[DFT-r2SCAN] RbCr3S5 (space group C2/m): average electron effective mass = 3.10 m₀
[DFT-r2SCAN] Rb2UNpN4 (space group P2/m): mean atomic volume = 18.2 Å³ per atom